Q: What does r²SCAN give for Mg$_2$Cu$_5$Zn (space group P4/mmm)?
A: The partial DOS of Cu 3d states at E$_F$ per eV and Cu atom is 0.074 and the partial DOS of Zn 3d states at E$_F$ per eV and Zn atom is 0.007.

Task: estimate the r²SCAN result for VPd2Au (space group Pmmm).
Answer: modulus of elasticity in shear 66.3 GPa, E 176 GPa, ν 0.33, ρ 12.5 g/cm^3, bulk modulus −V(∂P/∂V) 171 GPa and universal anisotropy index A^U 0.82

Q: What does MACE-MPA-0 (machine-learned potential) give for W$_2$IrAg (space group Pmmm)?
A: The minimum optical phonon frequency ω$_{min}$ at the Γ point (imaginary modes negative) is 69.81 cm⁻¹.

Q: What does r²SCAN give for Rh$_2$SiAs (space group Pmn2$_1$)?
A: The lightness (L*) is 75, the a* is -2, the CIELAB b* is 2 and the CIELAB chroma is 3.

Task: estimate the r²SCAN result for Pt$_3$B$_2$ (space group R-3c).
Answer: free-carrier plasma frequency 4.95 eV, r.m.s. Fermi speed 9.49 ×10⁵ m/s, ρ$_{0λ}$ product 19.7 ×10⁻¹⁶ Ω m², minimum plasma frequency 4.95 eV, ħω_p (max) 4.97 eV and ρ$_{0λ}$ along the best axis 17.8 ×10⁻¹⁶ Ω m²

Task: estimate the r²SCAN result for Ni$_{12}$Al$_{11}$Si (space group P4/mmm).
Answer: modulus of elasticity in shear 85 GPa and E 221 GPa

Task: estimate the r2SCAN+rVV10 result for amorphous 19Ga$_2$O$_3$-33.3SiO$_2$-23.8WO$_3$-23.8ZnO (mol%) (remark: a learned potential made the glass).
Answer: mass density 4.63 g/cm^3

Q: What does r2SCAN+U+rVV10 give for CuMnBr6 (space group P-1)?
A: The net magnetization is 0.00 μB per atom.

Task: estimate the r²SCAN result for AgNiSe2 (space group P63/mmc).
Answer: distance between the nearest nickel and selenium atoms 2.42 angstrom and distance between the nearest silver and selenium atoms 2.49 angstrom

Q: What does r²SCAN give for Hf2Rh3Al (space group P-3m1)?
A: The V$_{zz}$(Al) is -0.58 ×10²¹ V/m², the electric field gradient asymmetry η at the aluminum nucleus is 0.00, the magnitude of the Al quadrupole coupling constant is 2.04 MHz and the highest ν$_{NQR}$(Al) is 0.612 MHz.

Task: estimate the r2SCAN+rVV10 result for AcBrClF (space group R3m) (temp. 300 K).
Answer: κ$_{lat}$ (a axis) 3.4 W m⁻¹ K⁻¹, b-axis lattice thermal conductivity 3.4 W m⁻¹ K⁻¹ and LTC along the c-axis 0.68 W m⁻¹ K⁻¹

Task: estimate the r²SCAN result for AuSi(100) surface (space group Pnma).
Answer: E$_{vac}$ − E$_F$ 4.89 eV

Task: estimate the HSE06 result for the Ga$_\text{Ge}$ defect in GST-124 (GeSb$_2$Te$_4$) (space group R3m).
Answer: acceptor ionization energy (0/-1) 0.00 eV and trap depth E$_c$ − E$_t$ (0/-1) 0.40 eV

Q: What does r²SCAN give for Cu$_5$AgAu$_4$ (space group Pmmm)?
A: The lightness (L*) is 84, the a* is 1, the CIELAB b* is 12 and the CIELAB chroma is 12.

Q: What does PBEsol give for CdZnSe$_2$ (space group P-4m2) (+1% (001) biaxial strain)?
A: The mean atomic volume is 25.3 Å³ per atom.

Q: What does r²SCAN give for Y$_2$GaS (space group Cmcm)?
A: The free-carrier plasma frequency is 3.23 eV, the r.m.s. Fermi speed is 4.85 ×10⁵ m/s, the ρ$_{0λ}$ product is 23.8 ×10⁻¹⁶ Ω m², the minimum plasma frequency is 2.63 eV, the ħω_p (max) is 4.08 eV and the ρ$_{0λ}$ along the best axis is 15.4 ×10⁻¹⁶ Ω m².

Task: estimate the r2SCAN+rVV10 result for VSb$_3$S$_6$ (space group P2$_1$/m).
Answer: calculated minimum direct band gap 0.36 eV

Q: What does r2SCAN+SOC give for Rb$_4$PtSi$_2$O$_7$ (space group P-1)?
A: The hole-band spin splitting is 0.00 meV, the valence-band spin-splitting coefficient α is 0.00 eV Å, the SOC-induced conduction-band spin splitting is 0.00 meV and the k-linear conduction-band spin-splitting coefficient is 0.00 eV Å.

Task: estimate the HSE06 result for CsK$_2$LiBr$_4$ (space group Cmcm).
Answer: calculated minimum direct band gap 5.59 eV, calculated electronic band gap E$_g$ with SOC included 5.44 eV and calculated E$_g$^dir (with SOC) 5.44 eV

Task: estimate the r2SCAN+U result for K$_3$CeCr$_2$O$_8$ (space group Cm).
Answer: a-axis electron effective mass 2.0 mₑ and electron effective mass along b 6.5 mₑ

Q: What does r2SCAN with HSE06 band edges give for Ga on N's site in Ga7BN8 (space group Cm) (site 4b at 0.08 0.28 0.53, in the growth that favours it most) (remark: further charges may be stable)?
A: The formation energy (charge +1, Fermi level at VBM) is 2.24 eV, the formation energy (charge 0, Fermi level at VBM) is 4.50 eV and the formation energy (charge -1, Fermi level at VBM) is 7.36 eV.

Q: What does r2SCAN+rVV10 shifted to the HSE06 gap give for RbCdP (space group P6$_3$/mmc)?
A: The calculated E$_{onset}$ − E$_g$ is 0.02 eV, the direct optical absorption onset E$_{onset}$ at 10 μm⁻¹ is 1.81 eV, the absorption coefficient at 589 nm from direct transitions is 12 per μm and the limiting efficiency of a 0.5-micrometre-thick solar cell based on the direct absorption spectrum is 30.5 %.

Q: What does r²SCAN give for Ti$_{11}$Rh$_4$Zn$_9$ (space group Cmmm)?
A: The N(E$_F$) is 0.51 per eV per atom.

Task: estimate the r²SCAN result for Ba$_7$Sc$_6$Al$_2$O$_{19}$ (space group P6$_3$/mmc) (remark: has imaginary modes).
Answer: min. phonon freq. (imag. as negative) -85 cm⁻¹ and frequency of the highest phonon mode 1012 cm⁻¹